Computed values

We ran r²SCAN on the (01-11) surface of Sr2Ag12Al5 (R-3m) and found that its E_surf is 0.97 J/m^2.

We ran r2SCAN+rVV10 on a (011)-oriented C5H10N7NaO2 surface (P-1) (2 H termination above HO) and found that its E_surf is 0.20 J/m^2.

When a (0001)-oriented BaAg6F12 surface (R-3m) (BaAg6F12 termination above BaAg6F12) is calculated with r²SCAN, the E_surf is 0.20 J/m^2.

When a (11-20)-oriented NiCuBi2 surface (P-3m1) (spin polarisation off) is calculated with r²SCAN, the E_surf is 0.76 J/m^2.

We ran GGA-PBEsol on a (11-20)-oriented Cu2HfGa surface (P6_3/mmc) and found that its E_surf is 1.98 J/m^2.

We ran GGA-PBEsol on a (10-10)-oriented Sc3AsS2 surface (P-3m1) (thickness t = 9.6 Å) and found that its E_surf is 1.40 J/m^2.

When a (100)-oriented Sb3AsS4Br3Cl surface (P1) is calculated with r²SCAN, the E_surf is 0.08 J/m^2.

We ran r²SCAN on a (001)-oriented Tm3Ir surface (Pnma) (Ir termination above Tm) and found that its E_surf is 1.43 J/m^2.

When a (110)-oriented ThSnS surface (P4/nmm) is calculated with r2SCAN+rVV10, the E_surf is 1.14 J/m^2.

When the (21-31) surface of Zr5Al3N (P63/mcm) is calculated with r²SCAN, the E_surf is 1.91 J/m^2.

We ran r²SCAN on the (101) surface of Ce2Te3 (Pnma) and found that its E_surf is 0.49 J/m^2.

We ran HSE on a (11-20)-oriented Hf4GaGeC2 surface (P-6m2) (thickness t = 6.5 Å) (remark: doubtful: it includes the strain energy of another functional's geometry) and found that its E_surf is 2.38 J/m^2.